According to DFT (r2SCAN), Ag1 Li1 Mg1 Zn1 in F-43m has a ρ of 5.25 g/cm³, an E_hull (compound itself excluded from the hull) of 27 meV/atom, a cohesive energy of the solid of 2.09 eV per atom and a DOS at the Fermi level of 0.29 per eV per atom.
According to DFT (r2SCAN), Dy4 Os7 Sn6 in Im-3m has a ρ of 13.56 g/cm³, an E_hull (compound itself excluded from the hull) of 211 meV/atom and a DOS at the Fermi level of 0.84 per eV per atom.
Measurements on V2O5 (Pmmn) find a cohesive energy of 5.6292 eV per atom (0 K). Measurements on V2O5 (rhombic, Pmmn) find a density of 3.357 g/cm³ (291 K). At the r2SCAN+rVV10 level, V2O5 (vanadium(V) oxide) in P4/n shows a ρ of 3.58 g/cm³, an E_hull (compound itself excluded from the hull) of -63 meV/atom and a cohesive energy of the solid of 5.95 eV per atom.
At the r2SCAN+rVV10 level, C2H8B6O9 in P3121 shows a ρ of 1.36 g/cm³, an E_hull (compound itself excluded from the hull) of 44 meV/atom and a cohesive energy of the solid of 5.51 eV per atom.
At the DFT (r2SCAN) level, Mo3 O8 W1 in P1 shows a ρ of 7.55 g/cm³, an E_hull (compound itself excluded from the hull) of -11 meV/atom, a cohesive energy of the solid of 6.08 eV per atom and a DOS at the Fermi level of 0.17 per eV per atom.
At the r2SCAN+rVV10 level, Bi1 Cd1 Rb1 Te3 in Cmcm shows a ρ of 6.13 g/cm³, an E_hull (compound itself excluded from the hull) of -3 meV/atom and a cohesive energy of the solid of 2.70 eV per atom.
According to DFT (r2SCAN), Sr(O2)2 (strontium superoxide) in I4/mcm has a ρ of 3.66 g/cm³ and a cohesive energy of the solid of 3.69 eV per atom.
According to r2SCAN+D4, Cl4 O3 S2 in P-1 has a ρ of 2.21 g/cm³ and an E_hull (compound itself excluded from the hull) of 76 meV/atom.
At the r2SCAN+rVV10 level, AuAlSiTe4 in C2 shows a ρ of 5.78 g/cm³, an E_hull (compound itself excluded from the hull) of 58 meV/atom and a cohesive energy of the solid of 3.39 eV per atom.
According to DFT (r2SCAN), Nb1 Si1 V1 in I4/mmm has a ρ of 6.47 g/cm³, a cohesive energy of the solid of 5.92 eV per atom and a DOS at the Fermi level of 0.57 per eV per atom.
According to DFT-PBE, B4 Mg1 Os1 in Cmmm has a ρ of 7.45 g/cm³, an E_hull (compound itself excluded from the hull) of 42 meV/atom, a cohesive energy of the solid of 5.96 eV per atom and a DOS at the Fermi level of 0.26 per eV per atom.
According to DFT (r2SCAN), C1 Gd1 N1 Th1 in P4/mmm has a ρ of 9.99 g/cm³, an E_hull (compound itself excluded from the hull) of 36 meV/atom, a cohesive energy of the solid of 6.65 eV per atom and a DOS at the Fermi level of 0.24 per eV per atom.
At the DFT-PBE level, Mn2RuP2 in P42/nmc shows a ρ of 6.92 g/cm³, an E_hull (compound itself excluded from the hull) of 76 meV/atom, a cohesive energy of the solid of 4.78 eV per atom and a DOS at the Fermi level of 0.67 per eV per atom.
At the r2SCAN+rVV10 level, SrV2O6 (strontium metavanadate) in I4/mmm shows a ρ of 4.13 g/cm³, an E_hull (compound itself excluded from the hull) of 216 meV/atom and a cohesive energy of the solid of 5.86 eV per atom.
According to DFT (r2SCAN), ScZr2In in P4/mmm has a ρ of 6.35 g/cm³, an E_hull (compound itself excluded from the hull) of 39 meV/atom, a cohesive energy of the solid of 4.74 eV per atom and a DOS at the Fermi level of 0.90 per eV per atom.
At the r2SCAN+rVV10 level, CsPaSe3 in P63/mmc shows a ρ of 5.59 g/cm³, an E_hull (compound itself excluded from the hull) of 57 meV/atom and a cohesive energy of the solid of 4.73 eV per atom.
At the DFT-PBE level, Au5 K1 Rb4 in I4/m shows a ρ of 5.13 g/cm³ and a cohesive energy of the solid of 2.17 eV per atom.
At the DFT-PBE level, Bi2 I1 La1 O4 in P4/mmm (spin polarization neglected) shows a ρ of 7.71 g/cm³ and a cohesive energy of the solid of 4.77 eV per atom.
Measurements on KIO3 (monoclinic) find a density of 3.89 g/cm³ (298 K). At the r2SCAN+rVV10 level, KIO3 (potassium iodate) in Pc shows a ρ of 4.14 g/cm³.
At the DFT (r2SCAN) level, As1 Au1 Eu1 in P63/mmc shows a ρ of 9.92 g/cm³, an E_hull (compound itself excluded from the hull) of -126 meV/atom, a cohesive energy of the solid of 3.88 eV per atom and a DOS at the Fermi level of 0.14 per eV per atom.
According to DFT (r2SCAN), B2 F2 O5 Sc2 in Cmmm has a ρ of 2.75 g/cm³, an E_hull (compound itself excluded from the hull) of 50 meV/atom and a cohesive energy of the solid of 6.67 eV per atom.
According to DFT (r2SCAN), Rh1 S1 Si1 in P21/c has a ρ of 5.79 g/cm³, a cohesive energy of the solid of 4.99 eV per atom and a DOS at the Fermi level of 0.122 per eV per atom.
According to DFT (r2SCAN), Y3InN4 in Pm-3m has a ρ of 6.37 g/cm³, a cohesive energy of the solid of 5.66 eV per atom and a DOS at the Fermi level of 0.005 per eV per atom.
As measured, Si1 V2 (phase not stated) has a density of 5.48 g/cm³ (288 to 298 K). According to DFT (r2SCAN), Si1 V2 in I422 has a ρ of 5.43 g/cm³, an E_hull (compound itself excluded from the hull) of 131 meV/atom, a cohesive energy of the solid of 5.12 eV per atom and a DOS at the Fermi level of 0.82 per eV per atom.